DFT results

Q: What does r2SCAN+rVV10 give for LiBe2AlTe4 in I-42m?
A: The theoretical spin-orbit-corrected direct band-gap energy is 2.19 eV.

Task: estimate the r2SCAN+rVV10 result for Nb3SI4Cl3 in P3m1.
Answer: theoretical spin-orbit-corrected direct band-gap energy 0.98 eV

Q: What does r2SCAN+rVV10 give for CH6CdI3N3 in P21/c?
A: The theoretical spin-orbit-corrected direct band-gap energy is 2.80 eV.

Task: estimate the r2SCAN+rVV10 result for KLaGa2I6 in R3.
Answer: theoretical spin-orbit-corrected direct band-gap energy 2.06 eV